crystal	functional	remark	result
Mg(0001) on W2C(111) (ζ-Fe2N structure)	r²SCAN+rVV10	-	W_sep 2.38 J/m^2; work of adhesion (limited to the metal's work of cohesion) 1.33 J/m^2; wetting angle 0 °; interfacial spacing d 1.75 Å
B2 NdCd(110)/tetragonal ZnF2(110)	r²SCAN+rVV10	this method failed a lab check: work of separation	W_sep 1.51 J/m^2
hexagonal NbB2(0001)/cubic TaN(100)	r²SCAN+rVV10	-	W_sep 3.95 J/m^2; shortest interatomic distance across the interface 2.18 Å; work function difference (NbB2 minus TaN) 1.59 eV
cubic CoSi(111)/trigonal SrZn2P2(0001)	r²SCAN+rVV10	this method failed a lab check: work of separation	W_sep 2.03 J/m^2
I4/mcm Fe2B(101) on P4/mmm K2PtCl4(111)	r²SCAN+rVV10	this method failed a lab check: work of separation	W_sep 1.44 J/m^2
cubic RbH(100)/cubic ZnGa2O4(100)	r²SCAN+rVV10	-	W_sep 1.02 J/m^2
Pnma CaZrO3(010) on P4/nmm Bi2OS2(001)	r²SCAN+rVV10	-	W_sep 1.15 J/m^2; shortest interatomic distance across the interface 2.78 Å; potential step due to the interface dipole -0.435 eV
cubic HfN(100)/tetragonal BiOF(001)	r²SCAN+rVV10	this method failed a lab check: work of separation	W_sep 1.51 J/m^2
face-centered cubic Al(100)/double perovskite Ca3WO6(001)	r²SCAN+rVV10	this method failed a lab check: work of separation	W_sep 1.37 J/m^2
hexagonal CdS(11-20)/orthorhombic Sr2SnS4(010)	r²SCAN+rVV10	-	W_sep 0.512 J/m^2; shortest interatomic distance across the interface 2.59 Å; potential step due to the interface dipole 1.45 eV
face-centered cubic Al(100)/body-centered cubic Li(110), lattice match 4	r²SCAN+rVV10	-	W_sep 1.92 J/m^2; shortest interatomic distance across the interface 2.76 Å; work function difference (Al minus Li) 1.15 eV
P4/nmm ThOS(001) on Fm-3m CaS(100), fit 2	r²SCAN+rVV10	-	W_sep 0.336 J/m^2; shortest interatomic distance across the interface 3.31 Å; potential step due to the interface dipole 0.113 eV